Calculations on orthorhombic Sr2Fe3O3Se2 (space group Pbam) (at 300 K) with r2SCAN yield a median free path ℓ of the phonons that carry heat of 9.0 nm, a κ-weighted median phonon speed of 2.4 km/s and a τ_median of heat-conducting phonons of 3.6 ps. Calculations on monoclinic Be2Ge2AsP3 (space group C2) (at 300 K) with r2SCAN yield a median free path ℓ of the phonons that carry heat of 480 nm, a κ-weighted median phonon speed of 3.5 km/s and a τ_median of heat-conducting phonons of 120 ps. Calculations on monoclinic vanadium antimonate (space group P2_1/c) (at 600 K) with r2SCAN yield a median free path ℓ of the phonons that carry heat of 32 nm, a κ-weighted median phonon speed of 4.1 km/s and a τ_median of heat-conducting phonons of 6.9 ps. With r2SCAN, we obtain for monoclinic NdY3S6 (space group P2_1/m) (at 600 K) a median free path ℓ of the phonons that carry heat of 16 nm, a κ-weighted median phonon speed of 2.6 km/s and a τ_median of heat-conducting phonons of 6.2 ps.